Simulation summary

CaVO3F (P-62c) was studied in DFT (r2SCAN), where its unit-cell volume (Z = 6) equals 462.2 Å³.